Formula, Symmetry, System, Functional, Remark, Result
ZrPt9Al2, P4/mmm, -, r2SCAN, -, Al NQCC (absolute value) 0.145 MHz; highest Al NQR frequency 0.044 MHz
TaNiAl₂(110) surface, "P4/mmm, tetragonal", 10.0 Å film, SevenNet-l3i5 (machine-learned potential), -, γ_surf 1.8 J/m2
GaTi₂VO₈, "Cmce, orthorhombic", -, HSE06, -, calculated energy band gap 2.4 eV
La₂Ni₂GeP, "P6̄m2, hexagonal", -, r2SCAN, -, density ρ 6.837 g/cc; average nearest-neighbor distance 2.610 angstrom; lattice parameter a 4.081 angstrom; c 8.400 angstrom; average nearest-neighbor distance at the 3-coordinate Ge site 2.356 angstrom
C₇H₈N₂O₂, "Cc, monoclinic", -, r²SCAN+rVV10, -, n(C 2p) per atom summed over filled states 2.7; band center ε_2p − E_VBM of occupied C states -4.98 eV; n(H 1s) per atom summed over filled states 0.6; band center ε_1s − E_VBM of occupied H states -5.87 eV; n(O 2p) per atom summed over filled states 4.4; band center ε_2p − E_VBM of occupied O states -3.77 eV
Al31Bi2Sb15As16, C2, -, HSEsol, -, calculated band gap with SOC 0.53 eV; density ρ 4.31 g/cc; formation energy ΔEcp relative to the most competing phases 59 meV atom⁻¹
C₁₂H₁₂CdN₁₀O₂, "P2₁/c, monoclinic", -, r²SCAN+rVV10 shifted to the HSE06 gap, -, nb(589 nm) 1.77; 589 nm index of refraction with vibration direction nearly normal to (001) 1.85; RI at 589 nm (vibration direction 8° from a) 2.02
HfTiNbRh, "P4mm, tetragonal", -, r2SCAN, -, lightness (L*) 80; CIELAB a* 3; color parameter b* 8; colour coordinate C* (CIELAB) 8
AgCuSe₂, "C2/m, monoclinic", -, r2SCAN, -, formation energy from the elements -0.1 eV per atom
Ti₂Nb, "Cmcm, orthorhombic", -, r²SCAN+SOC, -, atomic volume 18 Å³ per atom
Ba₃Au₂Cu₂As₄, "P3̄m1, trigonal", -, HSE06, -, formation energy from the elements -0.7 eV per atom
CdCuSb, F-43m, -, PET-OMat-S (machine-learned potential), -, formation energy from the elements 0.0 eV per atom
geikielite (MgTiO₃), "R3̄, rhombohedral", "Ni replacing Mg, in the growth that favours it most", r²SCAN with HSE06 band edges, further charges may be stable, "E_f(q = +4, EF = E_VBM) -3.83 eV; E_f(q = +3, EF = E_VBM) -2.93 eV; E_f(q = +2, EF = E_VBM) -3.15 eV; E_f(q = +1, EF = E_VBM) -1.57 eV; E_f(q = 0, EF = E_VBM) 0.07 eV; E_f(q = -1, EF = E_VBM) 4.64 eV"
Ga₂VBr₂Cl₆, "P3̄, trigonal", -, r²SCAN+U+rVV10, -, exfoliation energy (E_exf) 5.1 meV Å⁻²; E_exf per atom 15 meV atom⁻¹; ionization potential (IP) of the isolated layer 6.86 eV; electron affinity (EA) of a single layer 3.69 eV; geometric thickness of one layer (without vdW radii) 9.06 angstrom
Cd₂(C₄O₄)(OH)₂, "Pbca, orthorhombic", -, r²SCAN+rVV10, -, mean net atomic charge of Cd from Bader analysis 1.40 e; mean net atomic charge of H from Bader analysis 0.60 e; mean net atomic charge of C from Bader analysis 0.89 e; mean net atomic charge of O from Bader analysis -1.26 e
AlF₃, "Cmmm, orthorhombic", -, r2SCAN, -, EFG Vzz (Al) -0.39 ×10²¹ V/m²; Al quadrupolar asymmetry parameter ηQ 0.00; Al NQCC (absolute value) 1.37 MHz; highest Al NQR frequency 0.410 MHz
Ta₃Ru₄Cu, "Pmmm, orthorhombic", "+4.5% uniaxial strain along [001], other dimensions held", PBEsol, without LO-TO splitting, highest optical phonon frequency at Γ 219 cm-1
PbTa3(PO4)6, R3, -, r2SCAN, -, P–O nearest-neighbor distance 1.50 angstrom; Ta–O nearest-neighbor distance 1.95 angstrom; Pb–O nearest-neighbor distance 2.28 angstrom
Sr3Pt2Cu4, C2/m, -, r2SCAN, -, 44 component of the elastic stiffness tensor in Voigt notation 28.7 GPa; 55 component of the elastic stiffness tensor in Voigt notation 29.7 GPa; 66 component of the elastic stiffness tensor in Voigt notation 28.8 GPa; 15 component of the elastic stiffness tensor in Voigt notation -11.8 GPa; 25 component of the elastic stiffness tensor in Voigt notation -11.4 GPa; 35 component of the elastic stiffness tensor in Voigt notation -11.7 GPa
LiAg2MnCl6, P1, -, r²SCAN+U, -, energy above hull (E_hull) 42 meV atom⁻¹; density ρ 3.50 g/cc
gibbsite (Al(OH)₃), -, -, r²SCAN+rVV10, -, 44 component of the elastic stiffness tensor in Voigt notation 9.7 GPa; 55 component of the elastic stiffness tensor in Voigt notation 10.4 GPa; 66 component of the elastic stiffness tensor in Voigt notation 60.2 GPa; 15 component of the elastic stiffness tensor in Voigt notation -5.1 GPa; 25 component of the elastic stiffness tensor in Voigt notation -2.6 GPa; 35 component of the elastic stiffness tensor in Voigt notation 15.0 GPa
Ca(110) [Fm3̄m]/Co₂MnSi(110) [Fm3̄m], -, -, r²SCAN+rVV10, -, ideal work of separation 2.13 J/m2; shortest distance across the interface 2.81 angstrom; contact potential difference (CPD) -1.87 eV
BaScS₂F, "P4/mmm, tetragonal", at 600 K, r2SCAN, -, lattice contribution to the thermal conductivity along a within one grain of size 100 nm 1.8 W/mK; intragranular κ_lat along the b axis (grain size 100 nm) 1.8 W/mK; phonon thermal conductivity in the c direction inside one 100 nm grain 2.6 W/mK
CdSiAsP, I212121, "interstitial H, in the growth that favours it most", r²SCAN with HSE06 band edges, -, defect formation energy at mid-gap 1.46 eV